First-principles data

Q: What does r2SCAN give for Sr3Eu3Mg2Si4O16 (space group P2/c)?
A: The cell volume V (Z = 2) is 714.6 Å³.

Task: estimate the r2SCAN result for Al2PdRhLa (space group P4/nmm, tetragonal).
Answer: cell volume V 192.5 Å³, number of formula units Z 2 and volume per atom 19.25 Å³

Q: What does r2SCAN+rVV10 give for PtCo5 (space group Cmmm, orthorhombic)?
A: The cell volume V (Z = 2) is 139.4 Å³ and the volume per atom is 11.62 Å³.

Q: What does PBEsol give for AlGa3P3As (space group Amm2, orthorhombic)?
A: The cell volume V (16 atoms) is 332.7 Å³.

Q: What does r2SCAN+U give for Ra2PuO10P2 (space group C2/m, monoclinic)?
A: The cell volume V (Z = 2) is 493.8 Å³.

Q: What does HSE06 give for SnBaF6 (space group R-3m, rhombohedral)?
A: The cell volume V (hexagonal axes) is 370.6 Å³ and the number of formula units Z is 3.

Q: What does r2SCAN give for AlB2-type CaSi2?
A: The cell volume V (Z = 1) is 60.93 Å³ and the volume per atom is 20.31 Å³.

Q: What does PBE+D3 give for wurtzite InN (space group P63mc, hexagonal)?
A: The cell volume V (Z = 2) is 64.70 Å³ and the volume per atom is 16.17 Å³.

Q: What does r2SCAN+rVV10 give for Sn2Ag2Ge3P6 (space group I-42m, tetragonal)?
A: The cell volume V is 1117 Å³ and the number of atoms in the cell is 52.

Task: estimate the PBEsol result for Zn2CuRu (space group P4/mmm, tetragonal).
Answer: cell volume V (Z = 1) 51.12 Å³ and volume per atom 12.78 Å³

Task: estimate the r2SCAN+D4 result for BiSr4Te2Br (space group I4/mmm, tetragonal).
Answer: cell volume V 593.3 Å³ and number of atoms in the cell 16

Task: estimate the r2SCAN result for AuPtNb (space group Cmcm, orthorhombic).
Answer: cell volume V 197.8 Å³ and number of atoms in the cell 12

Task: estimate the HSE06 result for Cs2SeSO5 (space group P1).
Answer: cell volume V 225.8 Å³ and number of atoms in the cell 9

Q: What does MACE-MPA-0 (machine-learned potential) give for Ta5Sc (space group C2/m, monoclinic)?
A: The cell volume V is 225.5 Å³, the number of atoms in the cell is 12 and the volume per atom is 18.79 Å³.

Q: What does r2SCAN give for Fe2SeS3 (space group Pc, monoclinic)?
A: The cell volume V (12 atoms) is 166.4 Å³ and the volume per atom is 13.87 Å³.

Task: estimate the SCAN result for AlB2-type TaB2 (space group P6/mmm).
Answer: cell volume V (Z = 1) 27.12 Å³

Task: estimate the HSE12s result for BaSrGaGe (space group Amm2).
Answer: cell volume V 262.8 Å³ and number of formula units Z 2

Q: What does r2SCAN give for CaMg3 (space group Pm-3m, cubic)?
A: The cell volume V (4 atoms) is 108.1 Å³ and the volume per atom is 27.02 Å³.

Q: What does r2SCAN+D3(BJ) give for SiSbH (space group R3m, rhombohedral)?
A: The cell volume V (hexagonal axes, Z = 3) is 206.5 Å³ and the volume per atom is 22.95 Å³.

Task: estimate the r2SCAN+U result for VAl3O6 (space group Pc, monoclinic).
Answer: cell volume V (Z = 2) 178.8 Å³

Q: What does r2SCAN give for Np2N3 (space group Ia-3, cubic)?
A: The cell volume V (80 atoms) is 1224 Å³.

Q: What does r2SCAN give for LaP5O14 (space group P21/c, monoclinic)?
A: The cell volume V is 1064 Å³ and the number of formula units Z is 4.

Task: estimate the LDA result for InGaY2N4 (space group Pm).
Answer: cell volume V 121.4 Å³, number of formula units Z 1 and volume per atom 15.18 Å³

Q: What does r2SCAN give for AuNa3O (space group Pm-3m, cubic)?
A: The cell volume V (5 atoms) is 93.60 Å³.

Task: estimate the r2SCAN result for SnFe2Ba3O9 (space group P-3m1, trigonal).
Answer: cell volume V (Z = 1) 192.8 Å³ and volume per atom 12.85 Å³

Q: What does PBEsol give for VNi2Si (space group P21/m)?
A: The cell volume V (Z = 2) is 90.76 Å³ and the volume per atom is 11.35 Å³.

Q: What does PBEsol give for Pb2STe (space group C2, monoclinic)?
A: The cell volume V is 708.2 Å³ and the number of formula units Z is 6.

Task: estimate the r2SCAN+rVV10 result for Li10AuN3 (space group P-6m2).
Answer: cell volume V 175.3 Å³, number of atoms in the cell 14 and volume per atom 12.52 Å³

Task: estimate the PET-MAD-S 1.6 (machine-learned potential) result for V2H (space group C2/m).
Answer: cell volume V (Z = 2) 57.23 Å³

Q: What does vdW-DF-cx give for Pd2Al (space group Pnma)?
A: The cell volume V (Z = 4) is 170.9 Å³.

Task: estimate the r2SCAN result for AgZr2 (space group I4/mmm, tetragonal).
Answer: cell volume V (6 atoms) 127.8 Å³

Task: estimate the r2SCAN result for Zn3Se2Te (space group P31m, trigonal).
Answer: cell volume V 295.5 Å³ and number of formula units Z 2